Calculated properties

Task: estimate the PBEsol result for CuSb<sub>2</sub> [Pnnm, No. 58].
Answer: formation energy from the elements 0.05 eV/atom

Q: What does r2SCAN give for LaZr3F15 [R3m]?
A: The electron mass m* in the basal (ab) plane is 18 m_0 and the electron m* (∥ c) is 19 m_0.

Task: estimate the r2SCAN result for Li2BaSiS4 [I-42m] (at 300 K).
Answer: Λ<sub>median</sub> of heat-carrying phonons 32 nm, median v<sub>g</sub> (heat carriers) 2.6 km/s and median relaxation time of heat-carrying phonons 10 ps

Q: What does r2SCAN+U give for YCrF<sub>5</sub> [P2<sub>1</sub>/c, No. 14]?
A: The calculated dE_g^dir/d ln V is 1.01 eV, the slope of ln(magnetic moment) vs. ln(volume) is 0.02 and the bulk modulus under hydrostatic loading is 23.2 GPa.

Q: What does r2SCAN+rVV10 give for Sr<sub>2</sub>TeS [P4/mmm, No. 123]?
A: The energy above the convex hull is 106 meV atom⁻¹, the E<sub>coh</sub> is 4.53 eV/atom, the mass density is 4.29 g/cm³ and the formation energy with SOC is -2.154 eV/atom.

Task: estimate the r2SCAN result for a neutral As vacancy (site 5 of 5) in Ga3Al3PAs5 [Pm] (24-atom cell).
Answer: mean outward NN displacement Δr around the defect -0.123 Å and largest displacement of a host atom 0.274 Å

Q: What does r2SCAN+rVV10 give for BaCa<sub>3</sub>S<sub>4</sub> [P6<sub>3</sub>/mmc, No. 194]?
A: The mean atoms-in-molecules (AIM) basin volume for Ba is 26.4 Å3, the mean atoms-in-molecules (AIM) basin volume for Ca is 13.5 Å3 and the mean atoms-in-molecules (AIM) basin volume for S is 33.1 Å3.

Task: estimate the r2SCAN result for Pt<sub>2</sub>Zn<sub>3</sub>Sn<sub>2</sub> [P6<sub>3</sub>/mmc, No. 194].
Answer: imaginary dielectric function ε<sub>2</sub> (interband only) at 0.5 eV 74, imaginary dielectric function ε<sub>2</sub> (interband only) at 0.75 eV 39, imaginary dielectric function ε<sub>2</sub> (interband only) at 1 eV 19, imaginary dielectric function ε<sub>2</sub> (interband only) at 1.25 eV 14, imaginary dielectric function ε<sub>2</sub> (interband only) at 1.5 eV 15 and imaginary dielectric function ε<sub>2</sub> (interband only) at 2 eV 19

Q: What does PBEsol give for zeta-MnZn<sub>13</sub>?
A: The mean bond length between the Mn site and its 12 nearest neighbours is 2.549 Å.

Task: estimate the r2SCAN result for hexagonal niobium diboride.
Answer: thermal pressure slope ∂P<sub>th</sub>/∂T along a at room temperature 4.7 MPa/K, compressive thermal stress along b per unit temperature rise in a fixed cell at room temperature 4.7 MPa/K and compressive thermal stress along c per unit temperature rise in a fixed cell at room temperature 6.6 MPa/K

Q: What does PBEsol+SOC give for Fe2PtPdNi4 [P4/mmm]?
A: The average DOS within approximately ±0.2 eV of the Fermi level is 0.807 states/eV per atom, the highest spin moment of any atom is 3.009 μB and the maximum magnitude of the site-projected orbital moment is 0.075 μB.

Task: estimate the LDA result for Ta5VCN5 [P3m1] (remark: doubtful: it includes the strain energy of another functional's geometry).
Answer: formation energy from the elements -1.33 eV/atom

Q: What does HSE06 give for Fr<sub>2</sub>LiCrCl<sub>6</sub> [P-3m1, No. 164]?
A: The calculated direct band gap is 4.32 eV and the calculated E<sub>g</sub> (with SOC) is 4.22 eV.

Task: estimate the r2SCAN+rVV10 with HSE06 band edges result for potassium replacing barium (K<sub>Ba</sub>) in BaGa<sub>2</sub>Se<sub>4</sub> [Cccm, No. 66] (remark: further charges may be stable).
Answer: E(-1/0) - E<sub>VBM</sub> 0.34 eV and E<sub>CBM</sub> - E(-1/0) 2.47 eV

Q: What does HSE06 give for Tl<sub>2</sub>MgCr<sub>3</sub>F<sub>12</sub> [R-3m, No. 166]?
A: The calculated band gap in one spin channel is 6.90 eV.

Task: estimate the evGW0@r2SCAN result for Co<sub>8</sub>P<sub>8</sub>Te<sub>5</sub>Se<sub>3</sub> [P1, No. 1].
Answer: calculated energy band gap 1.17 eV